Crystal & Space group & Functional & Result \\
\hline
Ag3IO6 & C2/m, #12 & r²SCAN & conventional cell volume 283.0 Å³; number of formula units Z 2 \\
Y2RuRhZn & Imm2 & r²SCAN & conventional cell volume (Z = 2) 197.3 Å³ \\
Cd3Mn2O7 & I4/mmm, #139 & PBE+U & conventional cell volume (Z = 2) 275.0 Å³ \\
Cd5Te4Se & P3m1, #156 & r²SCAN & conventional cell volume (20 atoms) 679.0 Å³; volume per atom 33.95 Å³ \\
Y2RhSi & Amm2 & HSE06 & conventional cell volume (8 atoms) 175.1 Å³ \\
PbSn2HgSe4 & Cmmm, #65 & r²SCAN & conventional cell volume 428.9 Å³; number of formula units Z 2 \\
GdPt4In & F-43m & r²SCAN & conventional cell volume 439.9 Å³; number of atoms in the cell 24 \\
Cd3PbS4 & Pm-3m, #221 & PBEsol & conventional cell volume (Z = 1) 168.2 Å³ \\